[r²SCAN] crystalline Ag3Ir on amorphous ZrO2 with 2 O/nm² between them (remark: a learned potential made the glass): work function of the separated electrode = 5.627 eV, unrelaxed work of adhesion = 1.738 J/m^2
[r²SCAN] crystalline Mo3Zr in contact with a-HfO2, with 7 interfacial O atoms per nm² (remark: a learned potential made the glass): work function of the separated electrode = 4.826 eV, unrelaxed work of adhesion = 2.962 J/m^2
[r²SCAN] largely disordered Hf3Ba on amorphous ZrO2 with 2 O/nm² between them (remark: a learned potential made the glass): work function of the separated electrode = 2.910 eV, unrelaxed work of adhesion = 4.594 J/m^2
[r²SCAN] largely disordered Ca3Ni in contact with a-HfO2 (remark: a learned potential made the glass): work function of the separated electrode = 2.823 eV, unrelaxed work of adhesion = 3.139 J/m^2
[r²SCAN] crystalline Pt3Ni in contact with a-HfSiO4 (remark: a learned potential made the glass): work function of the separated electrode = 5.579 eV, unrelaxed work of adhesion = 0.809 J/m^2
[r²SCAN] crystalline Hf3MoN4 on amorphous HfO2 with 7 O/nm² between them (remark: a learned potential made the glass): work function of the separated electrode = 5.447 eV
[r²SCAN] crystalline VN on amorphous HfO2 with 7 O/nm² between them (remark: a learned potential made the glass): work function of the separated electrode = 5.883 eV
[r²SCAN] Hf3Mg in contact with a-HfO2 (remark: a learned potential made the glass): work function of the separated electrode = 3.445 eV, unrelaxed work of adhesion = 2.722 J/m^2
[r²SCAN] crystalline W3AlC4 in contact with a-HfSiO4, with 2 interfacial O atoms per nm² (remark: a learned potential made the glass): work function of the separated electrode = 4.884 eV, unrelaxed work of adhesion = 1.647 J/m^2
[r²SCAN] CdPt in contact with a-HfO2 (remark: a learned potential made the glass): work function of the separated electrode = 4.098 eV, unrelaxed work of adhesion = 1.176 J/m^2
[r²SCAN] crystalline VC in contact with a-ZrO2, with 4.5 interfacial O atoms per nm² (remark: a learned potential made the glass): work function of the separated electrode = 5.331 eV
[r²SCAN] Al3Ru in contact with a-ZrO2 (remark: a learned potential made the glass): work function of the separated electrode = 4.057 eV, unrelaxed work of adhesion = 2.256 J/m^2